First-principles data

Hf2GaN (P63/mmc) by DFT (r2SCAN) -> conventional cell volume 123.0 Å³, number of formula units Z 2
Zn4SnSiO8 (F-43m) by rigid-ion Morse (force field) -> conventional cell volume (56 atoms) 586.4 Å³, volume per atom 10.47 Å³
zinc-blende GeSi (F-43m) by r2SCAN+rVV10 -> conventional cell volume 169.3 Å³, number of formula units Z 4
BaGaSnSb3 (P21/m) by DFT (r2SCAN) -> conventional cell volume (12 atoms) 403.2 Å³, volume per atom 33.60 Å³
LaAuO2 (R-3m) by DFT (PBEsol) -> conventional cell volume (hexagonal axes, 12 atoms) 226.9 Å³
KTiHf2O6 (Amm2) by DFT (PBEsol) -> conventional cell volume 270.1 Å³, number of formula units Z 2
molysite (ferric chloride) by DFT-LDA -> conventional cell volume (hexagonal axes, Z = 6) 490.0 Å³, volume per atom 20.42 Å³
Li3TiCl6 (P4/nmm) by DFT (r2SCAN) -> conventional cell volume (Z = 2) 403.4 Å³
Ca4InBi (Pmc21) by r2SCAN+rVV10 -> conventional cell volume (Z = 2) 387.4 Å³
ScYAsSb (R3m) by PET-OMat-S (machine-learned potential) -> conventional cell volume (hexagonal axes, Z = 3) 301.0 Å³
MnAl2 (P6/mmm) by hybrid DFT (HSE06) (remark: not the ground state) -> conventional cell volume (3 atoms) 49.45 Å³, volume per atom 16.48 Å³
SnWS2Te2 (P3m1) by vdW-DF2 -> conventional cell volume 176.8 Å³, number of atoms in the cell 6, volume per atom 29.47 Å³
Co5PdNi4 (P3m1) by EAM (force field) -> conventional cell volume 115.2 Å³, number of formula units Z 1, volume per atom 11.52 Å³
Ca2MgNAs (P4/mmm) by WC -> conventional cell volume 94.72 Å³, number of atoms in the cell 5
MnS (R-3m) by PBEsol+U -> conventional cell volume (hexagonal axes) 106.1 Å³, number of atoms in the cell 6
Sr3Al2MoO9 (P-3m1) by DFT (r2SCAN) -> conventional cell volume (15 atoms) 169.8 Å³, volume per atom 11.32 Å³
Pt7Cu4 (P-1) by MEAM (force field) -> conventional cell volume 154.9 Å³, number of atoms in the cell 11
Sr2Cu4AuSb3 (P-4m2) by DFT (r2SCAN) -> conventional cell volume (10 atoms) 215.5 Å³
MgNiN (P42/mmc) by DFT (r2SCAN) -> conventional cell volume (6 atoms) 71.40 Å³, volume per atom 11.90 Å³
TaCuAl2 (I-4m2) by MACE-MPA-0 (machine-learned potential) -> conventional cell volume 122.4 Å³, number of atoms in the cell 8, volume per atom 15.30 Å³
Ag3MgF6 (P21/c) by hybrid DFT (HSE06) -> conventional cell volume (20 atoms) 276.6 Å³
Hf6CN2 (P-31m) by PET-OMAD-S (machine-learned potential) -> conventional cell volume 139.0 Å³, number of atoms in the cell 9
ZrNiGe half-Heusler by DFT (PBEsol) -> conventional cell volume (12 atoms) 197.2 Å³, volume per atom 16.44 Å³
BiSbOSe2 (P4/nmm) by r2SCAN+rVV10 -> conventional cell volume 228.5 Å³, number of formula units Z 2, volume per atom 22.85 Å³